At the DFT-HSE06 level, a random substitutional alloy of Zn0.25Fe0.75Ta2O6 [P4_2/mnm] shows a theoretical band gap of 2.6 eV.
According to r2SCANh, CsSc(SeO3)2 [Pnma] has a formation energy of -1.9 eV per atom.
According to SevenNet-0 (machine-learned potential), Ag2ZnBr4 [I-4] has a lowest optical phonon at the zone centre (negative if imaginary) of 22.55 cm⁻¹.
According to DFT-r2SCAN, the palladium titanium oxide PdTiO4 [Cmmm] (evaluated at temperature T = 300 K) has a lattice thermal conductivity within one 100 nm grain (a) of 8.5 W/(m K), a lattice thermal conductivity within one 100 nm grain (b) of 9.1 W/(m K) and a lattice thermal conductivity within one 100 nm grain (c) of 20 W/(m K).